DFT results

r2SCAN+U predicts that CoPtCrO6 (C2/c) has a N(E$_{F}$) including spin-orbit coupling of 0.21 per eV per atom.
r2SCAN+rVV10 gives La4Te3S (Cmmm) a formation energy of -2.0 eV/atom.
r²SCAN predicts that BaSn$_{2}$O$_{3}$ (C2/c, no. 15) has a volume per atom of 21 Å^3/atom.
r2SCAN+rVV10 with HSE06 band edges gives magnesium germanium arsenide (100) deposited on platinum disulfide (0001) a band offset VBM(MgGeAs$_{2}$) − VBM(PtS$_{2}$) of -0.11 eV and a band offset CBM(MgGeAs$_{2}$) − CBM(PtS$_{2}$) of 0.20 eV.
optB88-vdW predicts that Sr4Al5La (P4/mmm) (on the lattice of Sr4Mg5La) (remark: doubtful) has a DOS near E$_{F}$ (about ±0.2 eV) of 0.722 states/eV per atom.
r2SCAN+U predicts that MgNiMn₃O₈ (No. 166) (at 600 K) has a cubic-to-harmonic force ratio in percent at classical thermal displacements of 19, a percent 4-phonon contribution to τ⁻¹ of heat-carrying phonons of 7 and an off-diagonal contribution to lattice thermal conductivity in percent of 7.
r²SCAN gives SrCu3As2 (C2/m) a Sr 4d projected DOS at the Fermi level (states/eV per Sr atom) of 0.16, a Cu 3d projected DOS at the Fermi level (states/eV per Cu atom) of 0.14, an As 4s projected DOS at the Fermi level (states/eV per As atom) of 0.025 and an As 4p projected DOS at the Fermi level (states/eV per As atom) of 0.43.
r²SCAN gives Ca$_{2}$PtIn$_{6}$ (P$\bar{3}$m1, no. 164) a rigidity modulus of 14.8 GPa, a modulus of elasticity of 40.9 GPa, a Poisson ratio of 0.38, a density of 7.18 g/cm^3, an incompressibility K of 57.1 GPa and a universal anisotropy index A^U of 0.55.
r2SCAN+U predicts that KMnAs$_{2}$O$_{7}$ (P$\bar{1}$, no. 2) has a 4p orbital population per As atom (occupied states) of 1.2, a DOS-weighted average of E − E$_{VBM}$ over occupied As 4p states of -5.41 eV, a 2p orbital population per O atom (occupied states) of 5.0 and a DOS-weighted average of E − E$_{VBM}$ over occupied O 2p states of -3.14 eV.
r2SCAN+rVV10 predicts that Y8BTe3Se3 (R-3m) has a 4d orbital population per Y atom (occupied states) of 2.1, an yttrium 4d band centre (filled states only, Fermi level at zero) of -2.85 eV, a 2p orbital population per B atom (occupied states) of 2.7, a boron 2p band centre (filled states only, Fermi level at zero) of -1.54 eV, a 5s orbital population per Te atom (occupied states) of 1.6 and a tellurium 5s band centre (filled states only, Fermi level at zero) of -12.52 eV.
r²SCAN gives Ta$_{3}$VW$_{6}$ (P2$_{1}$/m, no. 11) a density of states at the Fermi level of 0.50 per eV per atom.
r²SCAN predicts that AgAlSnTe$_{4}$ (I$\bar{4}$, no. 82) has a formation energy of -0.3 eV/atom.
HSE06 gives ZrTaTi$_{2}$V$_{2}$Ru$_{2}$ (P$\bar{4}$m2, no. 115) a DOS near E$_{F}$ (about ±0.4 eV) of 0.392 states/eV per atom and a largest local magnetic moment (spin contribution) of 2.426 μ_B.
GGA-PBEsol predicts that Ti3Mo (Cmmm) has a volume per atom of 16 Å^3/atom.
r²SCAN gives Li$_{3}$PSe$_{4}$ (I$\bar{4}$2m, no. 121) a lowest optical-branch frequency at the BZ center (negative for an imaginary mode) of 56.09 cm-1, a one-third of the trace of the high-frequency dielectric tensor of 4.647, a static refractive index n(0) averaged over directions of 2.156 and a refractive index difference n$_{e}$ − n$_{o}$ of 0.080.
r2SCAN with HSE06 band edges predicts that a V$_\text{N}$ center in L-Mg$_{2}$NF (at the allowed chemical potentials that minimize its formation energy) (remark: further charges may be stable) has a midgap formation energy of 1.31 eV.